compound; space group; method; remark; result
NbWS₃Se; P3m1, #156; GFN1-xTB (tight binding); doubtful: it relaxed to a cell whose proportions differ from the given one's by over 8%; volume of the unit cell (Z = 2) 204.3 Å³
palladium ditelluride; R3̄m, #166; r2SCAN; -; "unit cell volume (hexagonal axes, Z = 6) 471.6 Å³; volume per atom 26.20 Å³"
Rb2NaInCl6; Fm-3m; PBEsol; -; unit-cell volume (Z = 4) 1118 Å³
BiPSe3; R3c; r2SCAN; -; unit cell volume (hexagonal axes, 30 atoms) 908.4 Å³
SrVP2; Cmce; vdW-DF-cx; -; "conventional cell volume (Z = 8) 704.5 Å³; volume per atom 22.01 Å³"
InSnSb; P3m1, #156; MACE-MPA-0 (machine-learned potential); -; "cell volume (3 atoms) 90.24 Å³; volume per atom 30.08 Å³"
K₂C₃O₄F₆; Cm, #8; PBE0; -; "volume of the conventional unit cell 489.3 Å³; number of atoms in the cell 30; volume per atom 16.31 Å³"
Hg₂Zn₃S₅; R3m, #160; PET-OMat-S (machine-learned potential); -; "unit cell volume (hexagonal axes) 682.5 Å³; number of formula units Z 3"
AgCu₅Sn₂; Pm, #6; MACE-MPA-0 (machine-learned potential); -; "unit cell volume 122.2 Å³; number of atoms in the cell 8"
LaRh2B2; Fddd; r2SCAN; -; cell volume (40 atoms) 604.0 Å³
VIr₂Te₄Se₂; Cm, #8; SevenNet-0 (machine-learned potential); -; cell volume V (Z = 2) 426.1 Å³
Ag₂PbCdCl₆; R3, #146; LDA; -; "unit cell volume (hexagonal axes, 30 atoms) 703.4 Å³; volume per atom 23.45 Å³"
TaSi₅C₆; P3m1, #156; GFN1-xTB (tight binding); -; "unit cell volume 140.3 Å³; number of formula units Z 1; volume per atom 11.69 Å³"
Sr₂BN₂I; P2₁/m, #11; r2SCAN; -; "unit-cell volume 579.6 Å³; number of atoms in the cell 24"
Li3Ho3Bi4; I-43d; PBE; -; "unit cell volume (Z = 4) 979.2 Å³; volume per atom 24.48 Å³"
bayerite H3AlO3; P21/c; PBE+D3(BJ); -; "unit cell volume 201.5 Å³; number of formula units Z 4"
YRhZnCd₃; R3m, #160; r2SCAN; -; "cell volume (hexagonal axes) 342.6 Å³; number of atoms in the cell 18"
L10 PtZn; -; r2SCAN+rVV10; -; cell volume V (2 atoms) 28.02 Å³
TlGaPAs; P222₁, #17; PBEsol; -; "conventional cell volume (8 atoms) 198.3 Å³; volume per atom 24.78 Å³"
Ge₃Si₇; Cm, #8; GFN1-xTB (tight binding); -; "volume of the unit cell 453.0 Å³; number of formula units Z 2"
LiSbTe2; R-3m; r2SCANh; -; "cell volume V (hexagonal axes) 342.1 Å³; number of atoms in the cell 12"
Hf₂O; P3̄m1, #164; PBEsol; -; "unit-cell volume (3 atoms) 45.12 Å³; volume per atom 15.04 Å³"
VFe₃; Pm3̄n, #223; r2SCAN; doubtful; "unit cell volume 98.25 Å³; number of formula units Z 2"
SrAsH; R3m, #160; PBEsol; -; cell volume V (hexagonal axes, Z = 3) 192.2 Å³
Sc₄PdPt₃Zn₂; Cm, #8; HISS; -; "volume of the conventional unit cell 361.4 Å³; number of atoms in the cell 20"
In₂HfS₃; P2₁/m, #11; r2SCAN; -; "volume of the unit cell (Z = 2) 304.4 Å³; volume per atom 25.37 Å³"
SrFeF₅; P2₁/c, #14; r2SCAN+U; -; "unit cell volume 440.4 Å³; number of formula units Z 4"
Rb2MoO2S2; C2/c; SevenNet-l3i5 (machine-learned potential); -; unit cell volume (28 atoms) 783.3 Å³
L10 NiPd; P4/mmm, #123; PBEsol; doubtful; "volume of the unit cell 25.33 Å³; number of atoms in the cell 2"
Sr₅W₂N₇; P1̄, #2; r2SCAN; -; "unit cell volume (Z = 2) 505.7 Å³; volume per atom 18.06 Å³"
CaAlSiN3; Cc; PBE; -; conventional cell volume (Z = 4) 286.3 Å³
Mg₃Cd₃Cu₂O₈; Pmm2, #25; PBE; -; "conventional cell volume 182.0 Å³; number of formula units Z 1"